With r2SCAN+rVV10, we obtain for In$_{5}$Se$_{5}$Br (space group #31) a formation energy of -0.69 eV per atom.

With r2SCAN+rVV10, we obtain for MgAs$_{4}$ (space group #92) a formation energy of -0.30 eV per atom. Experiment gives it a formation enthalpy of -126 kJ/mol (298 K).

Calculations on BaCa$_{2}$CuSi$_{2}$O$_{8}$ (space group #164) with BLYP (remark: doubtful: it includes the strain energy of another functional's geometry) yield a formation energy of -2.73 eV per atom.

Calculations on In$_{4}$Sn$_{3}$ (space group #166) with r²SCAN yield a formation energy of 0.07 eV per atom.